Simulation summary

The (1 1 0) surface of B2 AuZn (Pm-3m) was studied in the study of adsorption in BEEF-vdW (on RPBE's structures), where its BEEF-vdW ensemble spread in ΔE_ads(OH) equals 0.39 eV, its BEEF-vdW error estimate for E_ads(Cl) equals 0.28 eV and its Bayesian error estimate (BEEF-vdW) for the difference in chlorine and OH adsorption energies equals 0.15 eV.